r2SCAN gives Ba3Mg2Zn4 (C2/m) an elastic modulus c44 of 12.9 GPa, an elastic modulus c55 of 9.8 GPa, an elastic modulus c66 of 16.9 GPa, an elastic modulus c15 of 0.4 GPa, an elastic modulus c25 of -1.2 GPa and an elastic modulus c35 of 2.3 GPa.

r2SCAN gives SrYAg2 (Amm2) a R(450 nm) of 45 %, a R(550 nm) of 56 %, a R(633 nm) of 63 % and a R(650 nm) of 64 %.

r2SCAN+rVV10 gives the tetragonal W5Si3(101)/monoclinic Ta2O5(100) interface (remark: this method failed a lab check: work of separation) an ideal work of separation (W_sep) of 1.85 J/m2.

r2SCAN predicts that the (101) surface of chalcopyrite ZnGeAs2 (I-42d) (ending in As over Zn, As and Ge and, on the other side, ending in Zn over As and Ge) has an average surface energy of 0.89 J/m2 and a mean tensile surface stress τ (in-plane average) of 1.3 N/m.

HSE06 predicts that Ga3PSb2 (R3) has a calculated widest gap in the density of states around E_F of 0.302 eV and a calculated energy gap between occupied and unoccupied states of 0.302 eV.

r2SCAN predicts that Pd4Pt3Ga (C2/m) has an imaginary dielectric function ε_2 (interband only) at 3 eV of 12 and an imaginary dielectric function ε_2 (interband only) at 5 eV of 5.7.

HSE06 predicts that Eu(NH3)2Cl2 (C2/m) has a calculated direct gap E_g^dir of 2.83 eV.

r2SCAN gives W substituting for Ni at the NiGe(101)/Ge(111) interface (1.79·10¹⁴ at./cm²) (remark: an idealized interface; this method failed its lab check) an electron Schottky barrier height of 0.30 eV and a barrier height for hole injection from the contact of 0.06 eV.

r2SCAN predicts that La6Ni3Zn (P21/m) has a La 5d orbital occupancy per atom of 2.4, an E_F-referenced center of mass of the occupied La 5d partial DOS of -1.53 eV, a La 4f orbital occupancy per atom of 0.2, an E_F-referenced center of mass of the occupied La 4f partial DOS of -1.41 eV, a Ni 3d orbital occupancy per atom of 8.8 and an E_F-referenced center of mass of the occupied Ni 3d partial DOS of -2.11 eV.

r2SCAN+rVV10 predicts that Cs2AsH (Cmcm) has an electric field gradient V_zz at Cs of -1.14 ×10²¹ V/m², an electric field gradient asymmetry η at the cesium nucleus of 0.65, a magnitude of e²qQ/h at the Cs site of 0.094 MHz, a highest NQR transition frequency for Cs of 0.019 MHz, an electric field gradient V_zz at As of 28.2 ×10²¹ V/m² and an electric field gradient asymmetry η at the arsenic nucleus of 0.00.

r2SCAN predicts that LiHoS2 (R-3m) has an electron Fröhlich coupling constant of 1.69, an electron polaron binding energy E_p of 74 meV, an electron-polaron mass m_pol of 0.66 m_e, a hole Fröhlich coupling constant of 2.79, an E_b (hole polaron) of 124 meV and an effective longitudinal optical phonon frequency of 43 meV.

SevenNet-0 (machine-learned potential) predicts that PdCuTe4 (P2/m) has a B_0 of 43 GPa.

r2SCAN+U gives LiMg5NiScO8 (P4/mmm) a maximum atomic magnetic moment μ_max of 1.66 Bohr magnetons, a saturation magnetic polarisation J_s of 0.00 T and a ferromagnetic stabilization energy relative to the lowest competing magnetic order of -92 meV per magnetic atom.

r2SCAN+rVV10 predicts that RbIn2UBr8 (P2/m) has an atomic volume of 37.1 Å³ per atom.

r2SCAN gives TaNi12Sn3 (P4/mmm) an imaginary dielectric function ε_2 (interband only) at 0.5 eV of 35, an imaginary dielectric function ε_2 (interband only) at 0.75 eV of 64, an imaginary dielectric function ε_2 (interband only) at 1 eV of 75, an imaginary dielectric function ε_2 (interband only) at 1.25 eV of 60, an imaginary dielectric function ε_2 (interband only) at 1.5 eV of 45 and an imaginary dielectric function ε_2 (interband only) at 2 eV of 22.

r2SCAN+rVV10 with HSE06 band edges gives S on Se's site in In4Se3 (Pnnm) (site 4g at 0.35 0.1 0, in the growth that favours it most) a formation energy (E_F = E_g/2) of 0.06 eV.